Crystal  Space group  System  Method  CBM effective mass [m0]
C2H7N3O2  P-1, triclinic  P = 3 GPa  HSE06+D3(BJ)  2.73
HgBa2O3  R-3m, rhombohedral  -  r2SCAN  1.30
ThBaRb2Se4  P2/m, monoclinic  -  r2SCAN+rVV10  0.77
TcRb3O4  I-42m, tetragonal  +1% axial strain in the [100] direction  WC  1.46